Simulation summary

With r2SCAN+U, we obtain for Sr$_{7}$Mn$_{4}$O$_{12}$ (P2$_{1}$/c) a first-order pressure coefficient of the electronic gap of 8.7 meV/GPa, a theoretical derivative of the band gap with respect to ln V of -0.76 eV, a theoretical derivative of the smallest direct gap with respect to ln V of -0.91 eV, a volume scaling exponent of the magnetic moment of 0.21 and a B of 87.8 GPa.
Calculations on Se (P3$_{2}$21) with r2SCAN+rVV10 yield a first-order pressure coefficient of the electronic gap of -113 meV/GPa, a theoretical derivative of the band gap with respect to ln V of 1.63 eV, a theoretical derivative of the smallest direct gap with respect to ln V of 1.95 eV and a B of 14.5 GPa. Measurements on Se (hexagonal, P3121) find a bulk modulus of 9.1 GPa (298 K).
With r²SCAN, we obtain for Co$_{2}$RhS$_{4}$ (Imma) a first-order pressure coefficient of the electronic gap of -35.3 meV/GPa, a theoretical derivative of the band gap with respect to ln V of 3.74 eV, a theoretical derivative of the smallest direct gap with respect to ln V of 3.03 eV, a volume scaling exponent of the magnetic moment of 1.05 and a B of 106 GPa.
Calculations on FeV$_{3}$O$_{8}$ (Cm) with r2SCAN+U yield a first-order pressure coefficient of the electronic gap of -16.5 meV/GPa, a theoretical derivative of the band gap with respect to ln V of 2.54 eV, a theoretical derivative of the smallest direct gap with respect to ln V of 2.74 eV, a volume scaling exponent of the magnetic moment of 0.13 and a B of 154 GPa.